AlCoCuNb [P4mm, No. 99]
functional: MACE-MPA-0 (machine-learned potential)
unit-cell volume (Z = 1): 53.64 Å³

Br5MnRb3 [Cmcm, No. 63]
functional: r2SCAN+rVV10
unit-cell volume (Z = 4): 1175 Å³

AlAsGa3P3 [Cm, No. 8]
functional: GFN1-xTB (tight binding)
unit-cell volume: 358.7 Å³
number of atoms in the cell: 16
volume per atom: 22.42 Å³

CsHfHgTe3 [P-1, No. 2]
functional: r2SCAN+rVV10
unit-cell volume: 437.3 Å³
number of atoms in the cell: 12

Sn3GeSi2N8 [Pm]
functional: PET-MAD-S 1.6 (machine-learned potential)
unit-cell volume (14 atoms): 187.4 Å³

AlLa3O [Pm-3m, No. 221]
functional: r2SCAN+rVV10
unit-cell volume: 126.4 Å³
number of atoms in the cell: 5

beta-iron disilicide
functional: PBEsol0
unit-cell volume (48 atoms): 567.1 Å³

BaAuO2 [C2/m]
functional: r2SCAN+D3(BJ)-ATM
unit-cell volume: 286.0 Å³
number of atoms in the cell: 16

Po6Tl2U3 [C2/m, No. 12]
functional: r2SCAN+rVV10
unit-cell volume: 869.2 Å³
number of atoms in the cell: 22

Ba3ClGaTe4 [I4/mcm, No. 140]
functional: r2SCAN+rVV10
unit-cell volume (Z = 4): 1253 Å³
volume per atom: 34.80 Å³

Ag2HgS4Sn [I-42m, No. 121]
functional: DFT (PBEsol)
unit-cell volume (16 atoms): 382.7 Å³

Si2VZr [Pmmm, No. 47]
functional: DFT (PBEsol)
unit-cell volume: 60.37 Å³
number of atoms in the cell: 4

HfNbS8Zr2 [Pmm2, No. 25]
functional: DFT (PBE)
unit-cell volume: 243.3 Å³
number of formula units Z: 1

C4SiTi2V [P3m1, No. 156]
functional: HSE06 hybrid DFT
unit-cell volume: 94.28 Å³
number of formula units Z: 1

SnTi2 [I4/mmm, No. 139]
functional: HSE06 hybrid DFT
unit-cell volume (6 atoms): 108.0 Å³

BeLiN [Pnma, No. 62]
functional: r2SCAN+rVV10
unit-cell volume (Z = 4): 103.1 Å³